Calculated properties

r2SCAN+rVV10 run on TmHI2 (R3m) (remark: 4f levels left out) finished: energy above hull (E_hull) = 0.0 meV/atom, D_calc = 6.88 g/cc, DFT+SOC formation energy = -1.339 eV atom⁻¹
r2SCAN run on CsSrPdF6 (Imma) finished: energy above hull (E_hull) = 41 meV/atom, cohesion energy = 4.11 eV atom⁻¹, D_calc = 4.44 g/cc